Q: What does DFT (r2SCAN) give for orthorhombic VMnNiPt intermetallic [Pmmm]?
A: The unsigned quadrupole coupling constant (QCC) of Mn is 12.3 MHz, the highest zero-field quadrupole resonance frequency of the Mn nuclei is 3.66 MHz, the nickel electric field gradient (Vzz) is -0.74 ×10²¹ V/m², the asymmetry parameter of the electric field gradient at Ni is 0.94, the unsigned quadrupole coupling constant (QCC) of Ni is 2.91 MHz and the highest zero-field quadrupole resonance frequency of the Ni nuclei is 1.66 MHz.

Task: estimate the DFT (r2SCAN) result for Nb3Mo3SnSi [R3].
Answer: unsigned quadrupole coupling constant (QCC) of Mo 3.90 MHz, highest zero-field quadrupole resonance frequency of the Mo nuclei 1.17 MHz, tin electric field gradient (Vzz) 0.14 ×10²¹ V/m², asymmetry parameter of the electric field gradient at Sn 0.00, silicon electric field gradient (Vzz) 0.04 ×10²¹ V/m² and asymmetry parameter of the electric field gradient at Si 0.00

Q: What does DFT (r2SCAN) give for CaCuCrS3 [P21/m]?
A: The unsigned quadrupole coupling constant (QCC) of Cu is 5.85 MHz, the highest zero-field quadrupole resonance frequency of the Cu nuclei is 3.32 MHz, the chromium electric field gradient (Vzz) is -1.79 ×10²¹ V/m², the asymmetry parameter of the electric field gradient at Cr is 0.65, the unsigned quadrupole coupling constant (QCC) of Cr is 6.51 MHz and the highest zero-field quadrupole resonance frequency of the Cr nuclei is 3.48 MHz.

Task: estimate the DFT (r2SCAN) result for orthorhombic samarium ruthenium boride (SmRu2B2) [Fddd].
Answer: unsigned quadrupole coupling constant (QCC) of B 1.15 MHz and highest zero-field quadrupole resonance frequency of the B nuclei 0.611 MHz

Q: What does r²SCAN+rVV10 give for CsAuCl2 [P63/mmc]?
A: The unsigned quadrupole coupling constant (QCC) of Cl is 34.7 MHz and the highest zero-field quadrupole resonance frequency of the Cl nuclei is 17.3 MHz.

Task: estimate the DFT (r2SCAN) result for orthorhombic lithium lanthanum thorium nitride (LiLaTh2N4) [Cmcm].
Answer: unsigned quadrupole coupling constant (QCC) of La 54.2 MHz, highest zero-field quadrupole resonance frequency of the La nuclei 11.4 MHz, thorium electric field gradient (Vzz) 24.4 ×10²¹ V/m², asymmetry parameter of the electric field gradient at Th 0.01, unsigned quadrupole coupling constant (QCC) of Th 1836 MHz and highest zero-field quadrupole resonance frequency of the Th nuclei 551 MHz

Task: estimate the DFT (r2SCAN) result for tetragonal barium silver germanide (BaAg2Ge2) [I4/mmm].
Answer: unsigned quadrupole coupling constant (QCC) of Ge 19.7 MHz and highest zero-field quadrupole resonance frequency of the Ge nuclei 3.29 MHz

Q: What does r²SCAN+U give for monoclinic barium neodymium molybdenum oxide (Ba2NdMoO6) [C2/m]?
A: The unsigned quadrupole coupling constant (QCC) of Mo is 3.77 MHz and the highest zero-field quadrupole resonance frequency of the Mo nuclei is 1.12 MHz.

Q: What does DFT (r2SCAN) give for MnPd14Ga [P4/mmm]?
A: The unsigned quadrupole coupling constant (QCC) of Ga is 4.50 MHz and the highest zero-field quadrupole resonance frequency of the Ga nuclei is 2.25 MHz.

Task: estimate the DFT (r2SCAN) result for rhombohedral Ti2Co3Ga2 intermetallic [R-3m].
Answer: unsigned quadrupole coupling constant (QCC) of Ga 22.1 MHz and highest zero-field quadrupole resonance frequency of the Ga nuclei 11.0 MHz

Q: What does DFT (r2SCAN) give for CaMgTi2O6 [C2/c]?
A: The unsigned quadrupole coupling constant (QCC) of Mg is 2.99 MHz, the highest zero-field quadrupole resonance frequency of the Mg nuclei is 0.893 MHz, the titanium electric field gradient (Vzz) is 5.05 ×10²¹ V/m², the asymmetry parameter of the electric field gradient at Ti is 0.98, the unsigned quadrupole coupling constant (QCC) of Ti is 30.2 MHz and the highest zero-field quadrupole resonance frequency of the Ti nuclei is 5.80 MHz.

Q: What does DFT (r2SCAN) give for orthorhombic PrCoGa intermetallic [Pnma]?
A: The unsigned quadrupole coupling constant (QCC) of Ga is 17.5 MHz and the highest zero-field quadrupole resonance frequency of the Ga nuclei is 9.63 MHz.

Task: estimate the DFT (r2SCAN) result for tetragonal lanthanum nickel palladium phosphide (LaNiPdP2) [P4/nmm].
Answer: unsigned quadrupole coupling constant (QCC) of Ni 1.79 MHz and highest zero-field quadrupole resonance frequency of the Ni nuclei 0.893 MHz

Q: What does DFT (r2SCAN) give for orthorhombic Ag3GaAl2 intermetallic [Pmmn]?
A: The unsigned quadrupole coupling constant (QCC) of Al is 4.43 MHz and the highest zero-field quadrupole resonance frequency of the Al nuclei is 1.30 MHz.

Q: What does DFT (r2SCAN) give for tetragonal palladium bismuth arsenide (Pd5BiAs) [P4/mmm]?
A: The unsigned quadrupole coupling constant (QCC) of As is 13.9 MHz and the highest zero-field quadrupole resonance frequency of the As nuclei is 6.97 MHz.

Q: What does r²SCAN+U give for Sr6ScCr(BO3)6 [R-3]?
A: The unsigned quadrupole coupling constant (QCC) of Sc is 7.97 MHz, the highest zero-field quadrupole resonance frequency of the Sc nuclei is 1.71 MHz, the chromium electric field gradient (Vzz) is 0.86 ×10²¹ V/m², the asymmetry parameter of the electric field gradient at Cr is 0.00, the unsigned quadrupole coupling constant (QCC) of Cr is 3.12 MHz and the highest zero-field quadrupole resonance frequency of the Cr nuclei is 1.56 MHz.